First-principles data

formula & space group & system & theory & remark & result \\
\hline
tetragonal SrPd$_2$SiSb & I4mm, #107 & - & HSE06 & - & lowest optical phonon at the zone centre (negative if imaginary) 44.38 cm⁻¹ \\
orthorhombic calcium zirconium fluoride (Ca$_5$Zr$_3$F$_{22}$) & P2$_1$2$_1$2, #18 & - & r²SCAN & - & highest phonon frequency 604 cm-1; highest longitudinal phonon frequency at gamma 604 cm-1; mean phonon frequency 280 cm-1; Debye temperature of the mean phonon frequency 537 K; widest phonon gap 0 cm-1; zero point energy 52.1 meV/atom \\
3R-CuInO$_2$ & - & - & r²SCAN & - & mean electronic permittivity 5.00; mean static permittivity 8.1; mean polar phonon 61 meV; mean phonon 39 meV \\
orthorhombic barium indium titanium sulfide (Ba$_2$InTiS$_5$) & Cmc2$_1$, #36 & evaluated at temperature T = 600 K & r2SCAN+rVV10 & - & cubic forces at classical thermal displacements percent of harmonic 28; four phonon percent of heat carrying phonons scattering 15; tunnelling percent of conductivity 24 \\
monoclinic Ga$_8$O$_5$(BO$_4$)(BO$_3$)$_3$ & Cm, #8 & - & strained cells' stresses (r2SCAN) & - & longitudinal modulus, as AMSET was given it 239 GPa \\
Na2MnIr2S6 & C2/m & - & r²SCAN & - & field gradient Vzz (Na) -0.25 ×10²¹ V/m²; field gradient's asymmetry (Na) 0.29; quadrupole coupling size (Na) 0.625 MHz; highest NQR line (Na) 0.317 MHz; field gradient Vzz (Mn) 2.17 ×10²¹ V/m²; field gradient's asymmetry (Mn) 0.86 \\
trigonal cesium yttrium tantalum oxide (Cs$_3$YTa$_2$O$_8$) & P$\bar{3}$m1, #164 & - & r²SCAN & - & energy above hull 24 meV/atom; cohesive energy 6.10 eV/atom; density 5.61 g/cm³; formation energy with spin-orbit coupling -2.903 eV/atom \\
monoclinic C$_2$HgN$_2$S$_2$ & C2/m, #12 & - & HSE06+BSE & - & binding energy of the lowest direct exciton 1.160 eV \\
Ba2Pd2Al3 & C2/m & - & r²SCAN & - & elastic constant (C46) 5.3 GPa \\
orthorhombic barium strontium magnesium phosphide (BaSrMgP$_2$) & Cmc2$_1$, #36 & - & HSE06 + SOC & - & undoped conductivity over relaxation time (900 K) 0.00025 ×10¹⁸ per Ω m s \\
amorphous Hf48Al25La16Ti11 oxide & - & - & r2SCAN+rVV10 & a learned potential made the glass & mean Born charge (Al) 2.95 e; mean Born charge (Hf) 4.85 e; mean Born charge (La) 4.23 e; mean Born charge (O) -2.37 e; mean Born charge (Ti) 4.58 e \\
orthorhombic Cs$_2$CaIBr$_3$ & Immm, #71 & - & r2SCAN+rVV10 & - & electron mass (along a) 0.40 m_e; electron mass (along b) 0.41 m_e; electron mass (along c) 0.43 m_e \\